As2O3 (space group C2) was studied in r2SCAN+D4, where its conventional cell volume (Z = 2) equals 181.2 Å³.
YCd₄PO₄ (space group P4/mmm) was studied in PBE, where its cell volume V equals 169.3 Å³, its number of formula units Z equals 1 and its volume per atom equals 16.93 Å³.
C₁₈H₃₈N₄O₇ (space group C2) was studied in r2SCAN+rVV10, where its conventional cell volume equals 1089 Å³ and its number of formula units Z equals 2.
RbLiAu₂Te₂ (space group Cmme) was studied in r2SCAN+rVV10, where its unit cell volume equals 724.3 Å³ and its number of formula units Z equals 4.
InAl₃N₄ (space group Pmm2) was studied in r2SCAN+D3(BJ)-ATM, where its unit cell volume equals 91.70 Å³, its number of formula units Z equals 1 and its volume per atom equals 11.46 Å³.
KNa (space group P63/mmc) was studied in r2SCAN, where its unit cell volume equals 670.7 Å³ and its number of formula units Z equals 6.
AsCl₅ (space group Pmmn) was studied in r2SCAN, where its unit cell volume (12 atoms) equals 359.5 Å³.
Within HSE06, K₂ZnTe₂ (space group Ibam) is found to have a volume of the conventional unit cell of 724.8 Å³ and a number of atoms in the cell of 20.
Sn₂Si (space group Imm2) was studied in PBEsol, where its cell volume V equals 367.2 Å³ and its number of atoms in the cell equals 12.
Pb₄Sn₂P₂O₁₃ (space group Imm2) was studied in optB88-vdW, where its unit-cell volume equals 549.5 Å³ and its number of formula units Z equals 2.
Within PBEsol, Ni₄GeSi₃ (space group R3) is found to have a cell volume (hexagonal axes) of 277.0 Å³ and a number of formula units Z of 3.
Within r2SCAN, IrRu3O8 (space group R-3) is found to have a cell volume V (hexagonal axes, 36 atoms) of 343.8 Å³ and a volume per atom of 9.550 Å³.
Within LDA, MgCN₂ (space group R3̄m) is found to have a unit-cell volume (hexagonal axes) of 127.1 Å³ and a number of formula units Z of 3.
Within r2SCAN, Ag₁₅AuHg₃In₅ (space group C2/m) is found to have a cell volume V of 1816 Å³ and a number of atoms in the cell of 96.
Ag₅PuBr₁₂ (space group C2/m) was studied in r2SCAN+rVV10, where its unit cell volume (Z = 2) equals 1010 Å³.
Within LDA, rock-salt VC (space group Fm-3m) is found to have a unit-cell volume of 68.33 Å³ and a number of atoms in the cell of 8.